Formula; Symmetry; System; Method; Atomic volume [Å3/atom]
Al2 Ga5 Sb7; I4̄m2; +2.4% strain applied along the [001] axis; PET-MAD-S 1.6+D3(BJ) (machine-learned potential); 28.8
Au1 Cs1 O12 U2 V2; Pc; -; DFT-r2SCAN; 17.9
Br4 Cs2 Sr1; Cmce; -; r2SCAN+rVV10; 43.9
Na1 Np2 Te6 Tl3; C2/m; -; r2SCAN+rVV10; 34.6
Ge4 Pd3 Ru1; Pm; -; SevenNet-l3i5 (machine-learned potential); 16.2
N2 O1 Zr2; Cc; -; DFT-r2SCAN; 12.9
Gd1 Mo1 N3; Cmcm; -; DFT-PBEsol; 13.5
Br7 Cs3 Mg2; I4/mmm; -; r2SCAN+rVV10; 33.6